cubic Ca<sub>2</sub>SnZrO<sub>6</sub> (space group No. 225) by PBE -> cell volume (40 atoms) 550.8 Å³, volume per atom 13.77 Å³
Sn3Te4 (space group R-3m) by HSE06 -> cell volume (hexagonal axes) 678.3 Å³, number of atoms in the cell 21, volume per atom 32.30 Å³
lithiated spinel LiVO<sub>2</sub> by r2SCAN+rVV10 -> cell volume 550.4 Å³, number of formula units Z 16
SnZn3SSe3 (space group Pmm2) by PET-MAD-S 1.6 (machine-learned potential) -> cell volume 198.1 Å³, number of atoms in the cell 8